Simulation summary

CoGePtSi (Pmc21) | MACE-MPA-0 (machine-learned potential) | unit-cell volume (Z = 2): 113.4 Å³ | volume per atom: 14.18 Å³
GeO4Sr2 (I4/mmm) | vdW-DF3-opt2 | unit-cell volume: 181.0 Å³ | number of atoms in the cell: 14
FeSi2 (C2/m) | TM | unit-cell volume: 142.1 Å³ | number of formula units Z: 4
O6SnSr2Zr (Amm2) | DFT (PBEsol) | unit-cell volume (20 atoms): 275.8 Å³ | volume per atom: 13.79 Å³
Al4InN6Sc (Cm) | PET-MAD-S 1.6 (machine-learned potential) | unit-cell volume (Z = 2): 281.4 Å³
In2B2NAs3 (Amm2) | PET-OMat-S (machine-learned potential) | unit-cell volume: 294.0 Å³ | number of atoms in the cell: 16
L12 InPt3 | DFT-LDA | unit-cell volume: 62.57 Å³ | number of atoms in the cell: 4
GePd4Si (C2/m) | MACE-MPA-0 (machine-learned potential) (remark: doubtful) | unit-cell volume: 195.4 Å³ | number of formula units Z: 2
AlInN4Sc2 (P2/m) | DFT (PBEsol) | unit-cell volume: 87.05 Å³ | number of formula units Z: 1
AuIn2Ni2 (P3m1) | SevenNet-0 (machine-learned potential) | unit-cell volume (5 atoms): 86.82 Å³
HgO2 (Pnnm) | DFT (r2SCAN) | unit-cell volume (Z = 2): 91.98 Å³
GeNiZr half-Heusler | DFT (PBEsol) | unit-cell volume: 197.2 Å³ | number of atoms in the cell: 12
Rb6Te4Zn (P63mc) | r2SCAN+rVV10 | unit-cell volume (22 atoms): 934.3 Å³
Mn2MoS2Se4 (P3m1) | r2SCAN+rVV10 | unit-cell volume: 183.8 Å³ | number of atoms in the cell: 9 | volume per atom: 20.42 Å³
GaN2Sc (P4/mmm) | DFT-LDA | unit-cell volume: 40.87 Å³ | number of formula units Z: 1
AsBe2Sb3SiSn (P1) | DFT (r2SCAN) | unit-cell volume: 199.1 Å³ | number of atoms in the cell: 8 | volume per atom: 24.89 Å³
BaSrPb6 (R-3m) | DFT (r2SCAN) | unit-cell volume (hexagonal axes): 1593 Å³ | number of formula units Z: 6
Au4NbTa (Cmmm) | BEEF-vdW | unit-cell volume: 213.9 Å³ | number of atoms in the cell: 12
CuPtSb (Cmce) | DFT (PBEsol) | unit-cell volume: 415.0 Å³ | number of atoms in the cell: 24
Sb2Se2SnTe2 (R3m) | SevenNet-l3i5+D3(BJ) (machine-learned potential) | unit-cell volume (hexagonal axes, 21 atoms): 601.9 Å³
CsLaTe3Zn (Cmcm) | HSEsol | unit-cell volume: 914.6 Å³ | number of formula units Z: 4
Ni3RhSi2 (Pmc21) | r2SCAN+rVV10 | unit-cell volume (Z = 2): 136.6 Å³
AlGaSb2 (Pca21) | PET-OMat-S (machine-learned potential) | unit-cell volume (16 atoms): 439.6 Å³
CaPt4Zr (F-43m) | PET-OMat-S (machine-learned potential) | unit-cell volume: 437.8 Å³ | number of formula units Z: 4 | volume per atom: 18.24 Å³